TiNiGa (I4mm) by PBEsol → mean ρ0 × λ over crystal directions 10.31 10⁻¹⁶ Ω m², in-plane ρ0 × λ (⊥ c) 11.22 10⁻¹⁶ Ω m², ρλ product along [001] 8.866 10⁻¹⁶ Ω m², Poisson's ratio (Voigt–Reuss–Hill average) 0.335, longitudinal wave speed cL in a polycrystal 5.654 km/s, polycrystalline transverse sound velocity 2.815 km/s
BaSrPdAl (R3m) by PBEsol → mean ρ0 × λ over crystal directions 19.11 10⁻¹⁶ Ω m², in-plane ρ0 × λ (⊥ c) 16.59 10⁻¹⁶ Ω m², ρλ product along [001] 27.50 10⁻¹⁶ Ω m², Poisson's ratio (Voigt–Reuss–Hill average) 0.405, longitudinal wave speed cL in a polycrystal 2.451 km/s, polycrystalline transverse sound velocity 0.979 km/s
Sc₂GeTe (R3m) by PBEsol → mean ρ0 × λ over crystal directions 37.29 10⁻¹⁶ Ω m², in-plane ρ0 × λ (⊥ c) 41.04 10⁻¹⁶ Ω m², ρλ product along [001] 31.52 10⁻¹⁶ Ω m², Poisson's ratio (Voigt–Reuss–Hill average) 0.291, longitudinal wave speed cL in a polycrystal 4.759 km/s, polycrystalline transverse sound velocity 2.585 km/s
HfTaN (P3m1) by PBEsol → mean ρ0 × λ over crystal directions 24.81 10⁻¹⁶ Ω m², in-plane ρ0 × λ (⊥ c) 28.03 10⁻¹⁶ Ω m², ρλ product along [001] 20.18 10⁻¹⁶ Ω m², Poisson's ratio (Voigt–Reuss–Hill average) 0.272, longitudinal wave speed cL in a polycrystal 5.330 km/s, polycrystalline transverse sound velocity 2.985 km/s